Calculated properties

compound & space group & method & result \\
\hline
AlIrF$_6$ & #148 & DFT (PBEsol) & average high-frequency dielectric constant 2.781; orientation-averaged linear thermal expansion coefficient α$_L$(300 K) 14.52 ppm/K; α$_{⊥c}$(300 K) 18.13 ppm/K; macroscopic Grüneisen parameter at 300 K 0.706; molar heat capacity at constant pressure and 300 K 156.24 J/(mol K); entropy at 298.15 K 155.92 J/(mol K) \\
K$_7$NaSe$_4$ & #215 & DFT (PBEsol) & average high-frequency dielectric constant 3.444; orientation-averaged linear thermal expansion coefficient α$_L$(300 K) 28.73 ppm/K; macroscopic Grüneisen parameter at 300 K 1.373; molar heat capacity at constant pressure and 300 K 302.9 J/(mol K); entropy at 298.15 K 527.2 J/(mol K); isotropically averaged refractive index n(λ → ∞) 1.856 \\
SnSiO4 & C2221 & DFT (PBEsol) & average high-frequency dielectric constant 2.819; orientation-averaged linear thermal expansion coefficient α$_L$(300 K) 22.32 ppm/K; macroscopic Grüneisen parameter at 300 K 0.367; molar heat capacity at constant pressure and 300 K 103.68 J/(mol K); entropy at 298.15 K 123.54 J/(mol K); isotropically averaged refractive index n(λ → ∞) 1.679 \\
Ca$_4$H$_5$F$_3$ & #215 & DFT (PBEsol) & average high-frequency dielectric constant 3.251; orientation-averaged linear thermal expansion coefficient α$_L$(300 K) 15.74 ppm/K; macroscopic Grüneisen parameter at 300 K 1.405; molar heat capacity at constant pressure and 300 K 195.1 J/(mol K); entropy at 298.15 K 194.4 J/(mol K); isotropically averaged refractive index n(λ → ∞) 1.803 \\